Simulation summary

ZnHgSe2 (P3m1, #156) | MACE-MPA-0 (machine-learned potential) | unit cell volume: 108.6 Å³ | number of formula units Z: 1
Rb6H4ClF (C2/m, #12) | r2SCAN | unit cell volume (24 atoms): 667.2 Å³ | volume per atom: 27.80 Å³
RhRu5 (Cm, #8) | PET-OMat-S (machine-learned potential) | unit cell volume (Z = 2): 165.7 Å³
WO3 (P6) | r2SCAN | unit cell volume: 343.4 Å³ | number of atoms in the cell: 24